DFT results

With DFT-PBEsol, we obtain for Nb (Im-3m) a bulk elastic modulus of 184 GPa. As measured, it has a bulk modulus of 170.3 GPa (bcc). Calculations on AgCuSb2 (P-3m1) with PET-OMat-S (machine-learned potential) yield a bulk elastic modulus of 62 GPa.